First-principles data

Q: What does DFT (PBE) give for Ba3SrTa2O9 [P-3m1]?
A: The conventional cell volume is 240.6 Å³ and the number of atoms in the cell is 15.

Task: estimate the vdW-DF2 result for CsNaMg2P2 [P4mm].
Answer: conventional cell volume (6 atoms) 170.8 Å³

Task: estimate the HSE06 hybrid DFT result for Hf2SnGeO8 [Cmm2].
Answer: conventional cell volume 278.2 Å³, number of formula units Z 2 and volume per atom 11.59 Å³

Q: What does r2SCAN+rVV10 give for rock-salt ThSe?
A: The conventional cell volume is 207.7 Å³ and the number of atoms in the cell is 8.